- CdHg₂Te₃ (P3m1, no. 156): MACE-MPA-0 (machine-learned potential) unit cell volume (6 atoms) 221.7 Å³
- CrCs₂PS₅ (P2₁/m, no. 11): r²SCAN+rVV10 unit cell volume (Z = 2) 536.9 Å³, volume per atom 29.83 Å³
- AlPSZn (R3m, no. 160): r²SCANh volume of the conventional unit cell (hexagonal axes) 240.1 Å³, number of formula units Z 3, volume per atom 20.01 Å³
- CaGaNbO₆Sr (I-4, no. 82): PBEsol unit-cell volume 236.5 Å³, number of formula units Z 2
- CrTi2SiC4 (P3m1): PET-OMat-S (machine-learned potential) unit-cell volume (8 atoms) 95.41 Å³
- AlHoTi₂ (Cmcm, no. 63): r²SCAN volume of the conventional unit cell 336.0 Å³, number of atoms in the cell 16, volume per atom 21.00 Å³
- gallium(II) selenide (Fm-3m, no. 225): MACE-MPA-0 (machine-learned potential) cell volume V (Z = 4) 174.1 Å³
- scheelite calcium tungsten oxide: PBEsol volume of the conventional unit cell 308.2 Å³, number of formula units Z 4
- LiNSn (P6₃mc, no. 186): rev-vdW-DF2 unit cell volume 91.26 Å³, number of atoms in the cell 6, volume per atom 15.21 Å³
- NaLi2SrCaPN4 (P21): HSE06 unit cell volume 253.6 Å³, number of atoms in the cell 20, volume per atom 12.68 Å³
- B2 AgSc (Pm-3m, no. 221): r²SCAN unit cell volume 39.89 Å³, number of formula units Z 1, volume per atom 19.95 Å³
- Co₂HfSi₂ (I4/mmm, no. 139): r²SCAN volume of the unit cell 130.4 Å³, number of formula units Z 2
- FeGeMnNb (F-43m, no. 216): r²SCAN unit cell volume (16 atoms) 218.4 Å³
- Ga8P7As (R3m): PET-OMAD-S (machine-learned potential) unit cell volume (hexagonal axes) 979.9 Å³, number of formula units Z 3
- Cd₂In₃TiZn (C2/m, no. 12): r²SCAN+rVV10 unit-cell volume (Z = 2) 302.2 Å³
- Mg₃O₅Si (R3m, no. 160): PBE volume of the conventional unit cell (hexagonal axes) 905.9 Å³, number of formula units Z 9
- LiBe2P2 (P-3m1): r²SCAN volume of the unit cell 69.80 Å³, number of formula units Z 1
- monoclinic europium oxyhydroxide: r²SCAN unit cell volume (8 atoms) 94.64 Å³
- InMn₂Pt (F-43m, no. 216): SOGGA volume of the conventional unit cell 243.1 Å³, number of atoms in the cell 16, volume per atom 15.19 Å³
- OTa₄ (I4/mmm, no. 139): PBEsol conventional cell volume (Z = 2) 150.9 Å³, volume per atom 15.09 Å³
- CaPdSn2 (P21/m): r²SCAN unit cell volume (Z = 2) 197.3 Å³, volume per atom 24.66 Å³
- FeNi (Pm-3m, no. 221): PBEsol conventional cell volume (Z = 1) 22.32 Å³
- AlGa₆Sb₇ (Imm2, no. 44): PBEsol conventional cell volume (Z = 2) 802.6 Å³
- Cl₂IInSn (P1, no. 1): r²SCAN+rVV10 unit cell volume (Z = 1) 167.7 Å³
- Re3B (Cmcm): vdW-DF-cx conventional cell volume 196.6 Å³, number of formula units Z 4
- Sc2O3 (Pbcn): r²SCAN+D3(BJ)+SOC volume of the unit cell 223.8 Å³, number of atoms in the cell 20
- HfK₂Li₂Se₄ (C2/m, no. 12): PET-MAD-S 1.6 (machine-learned potential) unit cell volume (18 atoms) 435.1 Å³
- Sb2GaP2As (Cm): PET-OMat-S (machine-learned potential) volume of the conventional unit cell (Z = 4) 699.7 Å³, volume per atom 29.15 Å³
- AlAsGa₂Te₃ (Cm, no. 8): r²SCAN unit cell volume (14 atoms) 405.0 Å³
- Al₃Cu₂PdScZr₂ (Amm2, no. 38): r²SCAN+D3(BJ) volume of the conventional unit cell (18 atoms) 299.3 Å³
- RbScSe₂ (R-3m, no. 166): r²SCAN+D3(BJ)-ATM cell volume (hexagonal axes) 325.8 Å³, number of atoms in the cell 12
- CsYCdTe3 (Cmcm): r²SCAN+rVV10 volume of the unit cell (Z = 4) 886.6 Å³